DFT results

r2SCAN+rVV10 with HSE06 band edges gives a S-on-O substitution in PtO2N2 (space group R-3m) (in equilibrium with the phases into which the crystal would decompose) a formation energy with Fermi level at valence band top (charge 0) of 1.80 eV.